Calculated properties

Task: estimate the DFT (r2SCAN) result for SrB2C2 in I4/mcm.
Answer: energy above hull 0.0 meV/atom, cohesive energy 6.26 eV/atom and density 3.73 g/cm³

Task: estimate the r2SCAN+rVV10 result for C15H11BrO3S in P-1.
Answer: energy above hull 270 meV/atom, cohesive energy 5.10 eV/atom and density 1.81 g/cm³

Task: estimate the r2SCAN+rVV10 result for Ba4Se3 in R-3m.
Answer: energy above hull 45 meV/atom, cohesive energy 4.44 eV/atom and density 4.52 g/cm³

Task: estimate the r2SCAN+rVV10 result for GdFe(CN)6·4H2O in Cmcm.
Answer: energy above hull 260 meV/atom, cohesive energy 4.94 eV/atom and density 2.35 g/cm³